Computed values

r2SCAN+U gives CaCrF$_6$ (Fm$\bar{3}$m) an E_above_hull of 9 meV per atom and a crystal density of 2.54 g/cm^3.